{"compound": "Ga6Se5S", "system": "sheet", "method": "r2SCAN", "remark": "doubtful", "electron affinity χ [eV]": 3.62}
{"compound": "Al₂Ge₂O₇(001) surface", "space_group": "No. 15", "system": "d_slab = 4.6 Å", "method": "r2SCAN", "surface electron affinity χ [eV]": 2.84}
{"compound": "scheelite-type O₄RbRe(101) surface", "system": "Rb-terminated, with O beneath, from the bulk band edges", "method": "r2SCAN", "surface electron affinity χ [eV]": 2.11}
{"compound": "Ge₂PtS₂Te₂", "space_group": "No. 12", "system": "two-dimensional crystal, 2L", "method": "BEEF-vdW", "surface electron affinity χ [eV]": 5.29}
{"compound": "BaCoO3", "space_group": "Cmcm", "system": "(010) surface, 9.6 Å film", "method": "HSE06", "surface electron affinity χ [eV]": 2.89}
{"compound": "C₁₂H₆Br₂Cu₂FeN₈(001) surface", "space_group": "No. 15", "system": "H-terminated, with H beneath, from the bulk band edges", "method": "r2SCAN+rVV10", "surface electron affinity χ [eV]": 3.43}
{"compound": "GdP₅(101̄) surface", "space_group": "No. 11", "system": "P-terminated, with GdP₂ beneath, from the bulk band edges", "method": "r2SCAN", "surface electron affinity χ [eV]": 4.61}